Calculated properties

[r2SCAN meta-GGA] trigonal tripotassium sodium disulfate (#164): abs(C_Q) for S = 2.55 MHz, highest S NQR frequency = 1.27 MHz
[r²SCAN+rVV10] C13H18BrClO3 (P21): abs(C_Q) for Cl = 65.1 MHz, highest Cl NQR frequency = 32.5 MHz
[r2SCAN meta-GGA] monoclinic sodium lithium aluminum fluoride (NaLiAlF5) (#15): abs(C_Q) for Li = 0.052 MHz, highest Li NQR frequency = 0.027 MHz, principal component of the electric field gradient at the aluminum site = 1.76 ×10²¹ V/m², asymmetry parameter of the electric field gradient at Al = 0.43, abs(C_Q) for Al = 6.24 MHz, highest Al NQR frequency = 1.81 MHz
[r²SCAN+rVV10] RbHgInI2 (C2/m): abs(C_Q) for In = 80.2 MHz, highest In NQR frequency = 12.3 MHz
[r²SCAN+rVV10] monoclinic cesium rubidium thallium chloride (Cs2RbTl3Cl6) (#12): abs(C_Q) for Rb = 7.05 MHz, highest Rb NQR frequency = 3.65 MHz
[r2SCAN meta-GGA] tetragonal intermetallic SrCuZn6 (#123): abs(C_Q) for Cu = 7.95 MHz, highest Cu NQR frequency = 3.98 MHz
[r2SCAN meta-GGA] orthorhombic NbBi4O8Br (#60): abs(C_Q) for Br = 29.0 MHz, highest Br NQR frequency = 14.7 MHz
[r2SCAN meta-GGA] LaZn2Si2 (I4/mmm): abs(C_Q) for Zn = 7.98 MHz, highest Zn NQR frequency = 2.40 MHz, principal component of the electric field gradient at the silicon site = 3.29 ×10²¹ V/m², asymmetry parameter of the electric field gradient at Si = 0.00
[r2SCAN meta-GGA] brannerite-type thorium titanate: abs(C_Q) for Ti = 10.9 MHz, highest Ti NQR frequency = 2.25 MHz
[r2SCAN meta-GGA] orthorhombic intermetallic V2RuIr (#63): abs(C_Q) for Ru = 21.6 MHz, highest Ru NQR frequency = 5.81 MHz
[r²SCAN+U] monoclinic KCuFeP2O8 (#14): abs(C_Q) for Cu = 92.1 MHz, highest Cu NQR frequency = 50.0 MHz, principal component of the electric field gradient at the iron site = 3.15 ×10²¹ V/m², asymmetry parameter of the electric field gradient at Fe = 0.18
[r2SCAN meta-GGA] hexagonal intermetallic Ba2CaAg6 (#191): abs(C_Q) for Ca = 0.316 MHz, highest Ca NQR frequency = 0.068 MHz, principal component of the electric field gradient at the silver site = 8.14 ×10²¹ V/m², asymmetry parameter of the electric field gradient at Ag = 0.48
[r²SCAN+rVV10] monoclinic C10H22Cl2CuN2 (#5): abs(C_Q) for Cu = 16.2 MHz, highest Cu NQR frequency = 8.17 MHz, principal component of the electric field gradient at the chlorine site = 13.3 ×10²¹ V/m², asymmetry parameter of the electric field gradient at Cl = 0.34, abs(C_Q) for Cl = 26.3 MHz, highest Cl NQR frequency = 13.4 MHz
[r²SCAN+rVV10] CsKTiSeS2 (C2/m): abs(C_Q) for K = 1.56 MHz, highest K NQR frequency = 0.817 MHz, principal component of the electric field gradient at the titanium site = 4.73 ×10²¹ V/m², asymmetry parameter of the electric field gradient at Ti = 0.42, abs(C_Q) for Ti = 28.2 MHz, highest Ti NQR frequency = 5.94 MHz
[r²SCAN+rVV10] orthorhombic InBa2AsSe5 (#36): abs(C_Q) for As = 93.2 MHz, highest As NQR frequency = 47.1 MHz
[r²SCAN+rVV10] monoclinic C14H14Br2NbO4 (#15): abs(C_Q) for Br = 218 MHz, highest Br NQR frequency = 110 MHz
[r2SCAN meta-GGA] Y6PdZn (I4/mmm): abs(C_Q) for Zn = 5.14 MHz, highest Zn NQR frequency = 1.54 MHz
[r2SCAN meta-GGA] hexagonal intermetallic CaLaPt4In2 (#187): abs(C_Q) for La = 34.9 MHz, highest La NQR frequency = 7.49 MHz, principal component of the electric field gradient at the indium site = 17.0 ×10²¹ V/m², asymmetry parameter of the electric field gradient at In = 0.00, abs(C_Q) for In = 317 MHz, highest In NQR frequency = 52.8 MHz
[r2SCAN meta-GGA] monoclinic IrRuBiBa3O9 (#9): abs(C_Q) for Ru = 19.6 MHz, highest Ru NQR frequency = 5.37 MHz
[r²SCAN+rVV10] BaSrMgAsP (Cmc21): abs(C_Q) for Sr = 44.8 MHz, highest Sr NQR frequency = 7.36 MHz, principal component of the electric field gradient at the magnesium site = -1.02 ×10²¹ V/m², asymmetry parameter of the electric field gradient at Mg = 0.76, abs(C_Q) for Mg = 4.91 MHz, highest Mg NQR frequency = 1.35 MHz
[r2SCAN meta-GGA] VMo14Cr (P4/mmm): abs(C_Q) for Cr = 1.13 MHz, highest Cr NQR frequency = 0.567 MHz
[r2SCAN meta-GGA] tetragonal intermetallic La2ScMg3 (#123): abs(C_Q) for Sc = 6.31 MHz, highest Sc NQR frequency = 1.35 MHz
[r2SCAN meta-GGA] orthorhombic RuK2OF4 (#55): abs(C_Q) for Ru = 20.6 MHz, highest Ru NQR frequency = 6.06 MHz, principal component of the electric field gradient at the oxygen site = 3.53 ×10²¹ V/m², asymmetry parameter of the electric field gradient at O = 0.19, abs(C_Q) for O = 2.19 MHz, highest O NQR frequency = 0.652 MHz
[r2SCAN meta-GGA] tetragonal zirconium rhodium gallium boride (Zr2Rh5GaB2) (#127): abs(C_Q) for Ga = 12.1 MHz, highest Ga NQR frequency = 6.05 MHz, principal component of the electric field gradient at the boron site = -0.35 ×10²¹ V/m², asymmetry parameter of the electric field gradient at B = 0.32, abs(C_Q) for B = 0.344 MHz, highest B NQR frequency = 0.175 MHz